Simulation summary

With HSE06, we obtain for TiV₂O₇ (Pa3̄) a theoretical band gap of 3.49 eV. With HSE06, we obtain for Ba₃Sc₂O₅F₂ (I4/mmm) a theoretical band gap of 5.47 eV. Calculations on LaCuAl₅ (P4/mmm) with SCAN+rVV10 yield a theoretical band gap of 0.00 eV. With r2SCAN, we obtain for LaPtGe (I4₁md) a theoretical band gap of 0.00 eV. Experiment gives it a band gap of 0 eV (tI12 (LaPtSi type), a metal, no gap). With HSE12s, we obtain for SrAl2S4 (I422) a theoretical band gap of 4.97 eV. Calculations on NbSn₂PtTe₇Se (Pm) with MS1 yield a theoretical band gap of 0.00 eV. Calculations on BaPbSn₂O₆ (Pmm2) with HSE06 yield a theoretical band gap of 2.61 eV. With vdW-DF-C09, we obtain for Ni₃In₂Te₂ (C2/m) (+0.5% biaxial strain in the (100) plane) a theoretical band gap of 0.00 eV.